First-principles data

compound  symmetry  functional  result
Fe2CoRh  P4/mmm, No. 123  r²SCAN  electric field gradient Vzz at Fe -0.43 ×10²¹ V/m²; EFG asymmetry (Fe) 0.00; electric field gradient Vzz at Co -0.51 ×10²¹ V/m²; EFG asymmetry (Co) 0.00; Co quadrupolar coupling magnitude 5.22 MHz; highest-frequency Co NQR line 1.12 MHz
Mg3RhAu2In3  P-62m, No. 189  r²SCAN  wavelength of the reflectance dip 500 nm; reflectivity at the dip 53 %